* rhombohedral NdRbSe₂ in R-3m, #166, electrons as charge carriers: HSE Seebeck coefficient at 300 K and a carrier concentration of 1e+18 cm⁻³ -527 μV K⁻¹, Seebeck coefficient at 300 K and a carrier concentration of 1e+19 cm⁻³ -330 μV K⁻¹, Seebeck coefficient at 300 K and a carrier concentration of 1e+20 cm⁻³ -149 μV K⁻¹, Seebeck coefficient at 300 K and a carrier concentration of 1e+21 cm⁻³ -41 μV K⁻¹
* monoclinic Cu(CO)(HSO₄) in P2₁/c, #14, (100) face: r2SCAN+rVV10 surface ionization potential (IP) 6.47 eV
* tetragonal BrCrO₃Sr₂ in P4/nmm, #129: r2SCAN+U+rVV10 energy above the convex hull 0.0 meV per atom, ρ_calc 5.13 g/cm³
* orthorhombic CuS₄Y₆ in Cmcm, #63: r²SCAN bare Drude plasma energy 2.56 eV, minimum unscreened ħω_p over polarizations 2.01 eV, lowest plasmon energy 15.15 eV, plasmonic quality factor −ε1/ε2 at 633 nm 0.71, αs (opaque sample) 46 %, visible light transmittance of a 10 nm film 54 %
* tetragonal ClHSr in P4/nmm, #129, electrons as charge carriers: HSE06 with spin–orbit coupling Seebeck coefficient at 300 K and a carrier concentration of 1e+18 cm⁻³ -416 μV K⁻¹, Seebeck coefficient at 300 K and a carrier concentration of 1e+19 cm⁻³ -224 μV K⁻¹, Seebeck coefficient at 300 K and a carrier concentration of 1e+20 cm⁻³ -74 μV K⁻¹
* LuMn₀.₂₅Ni₀.₇₅O₃ in Pnma, #62, substitutionally disordered alloy: r2SCAN+U volume 10.4 Å³/atom
* lapieite (CuNiS₃Sb), Sᵢ: r2SCAN with HSE06 band edges (remark: further charges may be stable) E_ZPL (hole capture, initial charge -2) 1.05 eV, reorganization energy for hole capture by the q = -2 defect 0.10 eV, PL band maximum ħω_max for radiative capture of a VBM hole in charge state -2 0.95 eV, emission bandwidth at 300 K for hole capture by a center of charge -2 0.17 eV
* TaGa2Al in I4/mmm: r²SCAN elastic shear modulus 101 GPa, modulus of elasticity in tension 245 GPa, transverse contraction ratio 0.21, ρ_calc 9.33 g/cm³, B 141 GPa, universal anisotropy index A^U 0.07
* monoclinic Bi₃O₁₄Ru₄Sr in C2, #5: r²SCAN O 2p PDOS per atom integrated over occupied states 4.9, EF-referenced center of mass of the occupied O 2p partial DOS -4.34 eV
* Sr2LaGaSe5 in Cmc21: r2SCAN+rVV10 Bader volume averaged over Sr sites 19.6 Å3, Bader volume averaged over La sites 21.6 Å3, Bader volume averaged over Ga sites 14.7 Å3, Bader volume averaged over Se sites 35.2 Å3
* NbMo3Se5Te3 in P3m1: rVV10 volume 23.6 Å³/atom
* rhombohedral Co₃IrRu in R3m, #160: r²SCAN (remark: doubtful) E_f 0.12 eV atom⁻¹
* monoclinic Na₄GeSe₄·14H₂O in C2, #5: r2SCAN+rVV10 shifted to the HSE06 gap E_onset (direct absorption, α = 1/μm) 3.72 eV, theoretical onset energy in excess of the band gap Eg 0.29 eV, E_onset (direct absorption, α = 10/μm) 3.98 eV, optical absorption coefficient for vertical transitions at a wavelength of 589 nm 0.00 per μm, theoretical maximum power conversion efficiency of a 0.5 μm thick solar cell from direct absorption 0.6 %
* monoclinic AsP₃Sr₆ in P2₁/c, #14: r2SCAN+rVV10 single-crystal elastic constant C46 3.4 GPa
* tetragonal H₅K₃Zn in I4/mcm, #140: r2SCAN shifted to the HSE06 gap E_onset (direct absorption, α = 1/μm) 4.85 eV, theoretical onset energy in excess of the band gap Eg 0.04 eV, E_onset (direct absorption, α = 10/μm) 5.62 eV, optical absorption coefficient for vertical transitions at a wavelength of 589 nm 0.00 per μm, theoretical maximum power conversion efficiency of a 0.5 μm thick solar cell from direct absorption 0.0 %
* monoclinic Li₃NbO₄ in P2/c, #13, Liᵢ: r2SCAN with HSE06 band edges (remark: further charges may be stable) (0/+1) thermodynamic transition level above the valence band edge 4.38 eV, (0/+1) thermodynamic transition level below the conduction band edge 1.10 eV
* tetragonal Te₂Ti₃ in I4/mmm, #139: r2SCAN+rVV10 single-crystal elastic constant C11 154 GPa, single-crystal elastic constant C12 63.0 GPa, single-crystal elastic constant C13 9.7 GPa, single-crystal elastic constant C33 54.6 GPa, single-crystal elastic constant C44 16.5 GPa, single-crystal elastic constant C66 73.0 GPa
* Ta3C2 in R-3m: r²SCAN elastic shear modulus 178 GPa, modulus of elasticity in tension 444 GPa
* monoclinic AgBr₃Cd in P2₁, #4, (101) face: r2SCAN+D4 surface ionization potential (IP) 6.79 eV
* MoO₃-II, O 1s XPS peak: HSE binding energy with respect to the top of the valence band 526.92 eV
* KCeCuCl6 in C2/c: r2SCAN+rVV10 volume 28.9 Å³/atom
* BaTeS2O8 in C2/m: r²SCAN shortest S–O distance 1.45 Å, shortest Te–O distance 2.24 Å, shortest Ba–O distance 2.70 Å
* InGaP₂(100) [zincblende (110)] on top of CsAu(100): r2SCAN+rVV10 separation work 1.03 J/m², shortest distance across the interface 2.51 Å, potential step due to the interface dipole 0.77 eV
* Sb₂Te(0001) deposited on InAs(111)A: r2SCAN+rVV10 with HSE06 band edges (remark: this method failed a lab check: a barrier's change between two metals on one substrate) Schottky barrier to the conduction band 0.12 eV, Schottky barrier to the valence band 0.17 eV
* tetragonal NiO₃Pd₂ in P4₂/mmc, #131: r2SCAN+U volume 12.0 Å³/atom
* tetragonal FeMoPt₂ in I4/mmm, #139: r²SCAN real relative permittivity (n² − k²) at 633 nm 5.6, absorptive part ε2 of the complex permittivity for 633 nm light 33
* orthorhombic La₃Mg₂Zn in Cmmm, #65: SG4 (remark: doubtful: the average over energy may be far from the value at the Fermi level itself, and can even change the other way) density of states within about 0.2 eV of the Fermi energy 1.036 states/eV per atom
* YPd4In in F-43m: r²SCAN bare Drude plasma energy 3.59 eV, lowest plasmon energy 9.24 eV, plasmonic quality factor −ε1/ε2 at 633 nm 0.14, αs (opaque sample) 38 %, visible light transmittance of a 10 nm film 23 %, average imaginary part of the interband relative permittivity (800–2500 nm) 50
* Cs3GaO3 in C2/m: r²SCAN E_f -1.70 eV atom⁻¹
* HfSeS/MoTeSe van der Waals heterostructure: r2SCAN+rVV10 with HSE06 band edges (remark: this method failed a lab check: barrier for holes) barrier height for holes going from MoTeSe to HfSeS 0.348 eV
* tetragonal N₃Pb₄Sc₁₀ in I4/mmm, #139: r²SCAN volume 19.1 Å³/atom
* triclinic Ba₂Te₃ in P-1, #2: r2SCAN+rVV10 average second-order on-site IFC of Ba atoms 54 N/m, average second-order on-site IFC of Te atoms 58 N/m